DFT results

According to learned potential, on a structure that it relaxed and DFT didn't, the (100) surface of AgSbTe (C2/m) has an adsorption energy of H by a learned potential, on a structure that it relaxed and DFT didn't of 1.29 eV.
According to PET-OMat-S (machine-learned potential), a sulfur atom occupying a nitrogen lattice site (S_N) in tetragonal MgGeN2 (I-42d) (1 in every 20 substituted) has a substitution energy of 0.92 eV.
At the AMSET without the carriers' screening of phonons (r2SCAN's bands fitted to HSE06's, with spin-orbit coupling) level, chalcopyrite CuBS2 shows a share of polar phonons in the pure crystal's scattering of holes at 600 K of 97 %, a ratio of the best axis's peak power factor with holes at 600 K by AMSET to the worst axis's at that doping of 1.8, a peak power factor with holes at 600 K by AMSET along the best axis of 44.6 μW/(cm K²), a conductivity with 10¹⁹ holes per cm³ at 600 K by AMSET of 26 S/cm and a mobility with 10¹⁹ holes per cm³ at 600 K by AMSET of 16 cm²/(V s).
At the r2SCAN level, monoclinic La2Cu2Al (C2/c) shows an electrons per atom (filled shells, La 5d) of 2.3, a band centre from the Fermi level (filled shells, La 5d) of -2.01 eV, an electrons per atom (filled shells, La 4f) of 0.2, a band centre from the Fermi level (filled shells, La 4f) of -1.55 eV, an electrons per atom (filled shells, Cu 3d) of 9.7 and a band centre from the Fermi level (filled shells, Cu 3d) of -3.33 eV.
At the r2SCAN+rVV10 level, triclinic AuPS4 (P-1) shows a mean on site force constant (Au) of 266 N/m, a mean on site force constant (P) of 381 N/m and a mean on site force constant (S) of 169 N/m.
At the r2SCAN+U level, triclinic AcPuO4(OH)2 (P-1) shows an energy above hull of 70 meV/atom and a density of 7.47 g/cm³.
According to r2SCAN, 3C-SiC has a mean Bader charge (Si) of 2.87 e and a mean Bader charge (C) of -2.87 e.
According to r2SCAN+rVV10, orthorhombic BaPb2S3 (Immm) has an energy above hull of 10 meV/atom, a cohesive energy of 4.20 eV/atom, a density of 6.33 g/cm³ and a formation energy with spin-orbit coupling of -1.170 eV/atom.
According to r2SCAN, hexagonal Y5Ru19P12 (P-62m) has a bulk modulus of 223 GPa.
At the r2SCAN with HSE06 band edges level, a vanadium atom occupying a copper lattice site in cubic Y3Cu3Sb4 (I-43d) shows a transition level above valence band (0/-1) of 0.19 eV and a transition level below conduction band (0/-1) of 0.44 eV.
At the r2SCAN level, Cr3Ge on GaSb(110) shows an interface energy of 1.58 J/m².
At the HSE06 level, hexagonal TaSi2C3 (P63mc) shows a density of states within about 0.4 eV of the Fermi level of 0.223 states/eV per atom, a shear modulus (Hill average) of 118.7 GPa, a Young's modulus (Hill average) of 302.2 GPa, an elastic constant C11 of 443.1 GPa, an elastic constant C12 of 119.4 GPa and an elastic constant C13 of 96.50 GPa.
At the PET-OMat-S (machine-learned potential) level, monoclinic HfMo2Sn (P21/m) shows a shear modulus (Hill average) of 52.29 GPa, a Young's modulus (Hill average) of 141.0 GPa, a Poisson's ratio (Hill average) of 0.348, a longitudinal speed of sound in a polycrystal of 4.567 km/s, a transverse speed of sound in a polycrystal of 2.204 km/s and an elastic Debye temperature of 277.1 K.
At the PBEsol+DMFT at 600 K with U = 9 eV level, orthorhombic CdVO3 (Pnma) (u: 9.0, double counting: following, bands: pbesol, kelvin: 600) shows a magnetic ions' share of the states at the poorer edge of the gap by DMFT, taken as 0 if there is no gap or a wide band sets it of 80 %.
At the r2SCAN+rVV10 level, monoclinic CsRb2InI4 (P2/m) shows a formation energy of -1.39 eV/atom.
At the r2SCAN level, monoclinic Sr2Ir(OH)8 (P21/c) shows a nearest neighbours (O–H) of 0.97 Å, a nearest neighbours (Ir–O) of 1.99 Å and a nearest neighbours (Sr–O) of 2.49 Å.
At the r2SCAN+rVV10 level, I-42d CaGeN2(001) on I-42d ZnGeP2(100) shows a work of separation of 1.81 J/m², a shortest distance across of 1.66 Å and an interface dipole of -1.73 eV.
According to r2SCAN+rVV10, monoclinic C7H5MnNO5 (P21/c) has a nearest neighbours (H–O) of 0.98 Å, a nearest neighbours (H–C) of 1.08 Å, a nearest neighbours (C–O) of 1.25 Å, a nearest neighbours (N–C) of 1.34 Å, a nearest neighbours (C–C) of 1.38 Å and a nearest neighbours (Mn–O) of 2.13 Å.
At the r2SCAN level, cubic V23C6 (Fm-3m) shows a hydrostatic bulk modulus of 240 GPa.
At the r2SCAN level, orthorhombic ZrNbAl2Ga2 (Imm2) shows a density of states within about 0.4 eV of the Fermi level of 0.360 states/eV per atom, a highest zone-centre vibration of the computed cell of 472.3 cm⁻¹ and an energy of mixing from ZrNbAl4 and ZrNbGa4 in the F-43m structure of -35.35 meV/atom.
At the r2SCAN level, cubic Sc6Mg2O (Fm-3m) (partner: GaN(10-10)) shows a work of adhesion to GaN(10−10) by r2SCAN of 2.89 J/m², a wetting ratio with GaN(10−10) by r2SCAN of 1.02 and an energy of the interface with GaN(10−10) by r2SCAN of 0.39 J/m².
According to PBEsol, Cs2MoOF5 (I4mm) has a lowest optical phonon at the zone centre (negative if imaginary) of 40.31 cm⁻¹.
At the r2SCAN+rVV10 level, orthorhombic SiH4Te (Amm2) shows an electrons per atom (filled shells, Si 3p) of 2.4, an electrons per atom (filled shells, H 1s) of 1.0, a band centre from the valence band top (filled shells, H 1s) of -4.99 eV, an electrons per atom (filled shells, Te 5s) of 1.8, a band centre from the valence band top (filled shells, Te 5s) of -10.31 eV and an electrons per atom (filled shells, Te 5p) of 4.3.
At the r2SCAN level, MoZn2Al (P4/mmm) (remark: without LO-TO splitting) shows a highest zone-center phonon frequency of 341 cm-1.
At the r2SCAN+rVV10 level, orthorhombic CeTeCl (Pnma) shows a hole mass (along b) of 18 m_e and a hole mass (along a) of 25 m_e.
At the HSE06 level, monoclinic RbTlCO3 (C2/m) shows a computed least direct gap of 3.85 eV, a computed band gap with spin-orbit coupling of 3.74 eV and a computed least direct gap with spin-orbit coupling of 3.77 eV.
At the HSE06 level, a monoclinic ordered RuSe0.5S1.5(1 0 0) slab (P21) (outermost layer 2 S, subsurface Ru, from the bulk band edges) shows a surface ionization energy of 5.92 eV.
According to r2SCAN+rVV10, C6H4N2O2S (P21/c) has a field gradient Vzz (S) of 21.3 ×10²¹ V/m², a field gradient's asymmetry (S) of 0.53, a quadrupole coupling size (S) of 35.8 MHz and a highest NQR line (S) of 18.7 MHz.
At the r2SCAN level, tetragonal Sr2PdPt3Ga4 (P-4m2) shows a volume of 19.8 Å³/atom.
At the r2SCAN+rVV10 level, Cs2Sr3Cl8 (C2/m) shows a formation energy of -2.69 eV/atom.
According to r2SCAN, AlBNP (Pmm2) (-2.4% uniaxial strain along [001]) has a density of states within about 0.2 eV of the Fermi level of 0.146 states/eV per atom, a Drude plasma energy (mean over directions) of 5.697 eV, a resistivity times mean free path, ρλ (mean over directions) of 15.42 10⁻¹⁶ Ω m², an energy relative to the unstrained cell of 4.273 meV/atom and a uniaxial stress, positive in tension of -4.606 GPa.
According to r2SCAN, a high-temperature Ru2Ge3(0 0 1) slab (outermost layer half a plane of RuGe2, subsurface Ru) has a work function of 4.72 eV.